At the r²SCAN+SOC level, Rb3Mn2GeCl9 (P-3m1, No. 164) shows a magnetic anisotropy constant of -0.0079 MJ/m³ and a magnetic anisotropy energy of -0.0097 meV per magnetic atom.
According to r²SCAN+SOC, Y2Ni15Cu2 (R-3m, No. 166) has a magnetic anisotropy constant of 0.87 MJ/m³, a magnetic anisotropy energy of 0.084 meV per magnetic atom, a magnetic anisotropy field of 6.2 T, a magnetic hardness parameter of 2.99, a bound on the energy product of 24 kJ/m³ and a spin magnetisation of 0.35 T.
At the r²SCAN+SOC level, Cr2Zn9Ga3 (P-3m1, No. 164) shows a magnetic anisotropy constant of 0.13 MJ/m³ and a magnetic anisotropy energy of 0.089 meV per magnetic atom.
At the r²SCAN+SOC level, Ca2NiIr (R3m, No. 160) shows a magnetic anisotropy constant of -1.16 MJ/m³ and a magnetic anisotropy energy of -0.38 meV per magnetic atom.
At the r²SCAN+SOC level, Fe2CoPt (I4/mmm, No. 139) shows a magnetic anisotropy constant of 6.28 MJ/m³, a magnetic anisotropy energy of 0.67 meV per magnetic atom, a magnetic anisotropy field of 8.3 T, a magnetic hardness parameter of 1.48, a bound on the energy product of 716 kJ/m³ and a spin magnetisation of 1.90 T.
According to r²SCAN+SOC, ScNbMn4 (R3m) has a magnetic anisotropy constant of -1.63 MJ/m³, a magnetic anisotropy energy of -0.24 meV per magnetic atom and a spin magnetisation of 0.53 T.
According to r²SCAN+SOC, FeNiGaAl (F-43m, No. 216) has a magnetic anisotropy constant of 0.80 MJ/m³ and a magnetic anisotropy energy of 0.24 meV per magnetic atom.
According to r²SCAN+SOC, CaFeSi3 (I4mm, No. 107) has a magnetic anisotropy constant of 0.13 MJ/m³ and a magnetic anisotropy energy of 0.065 meV per magnetic atom.